Calculated properties

r²SCAN predicts that Ba2AlNbO6 (Fm-3m, no. 225) (temperature: 600) has a lattice thermal conductivity along c at 600 K by the Boltzmann equation in r2SCAN of 4.29 W/(m K).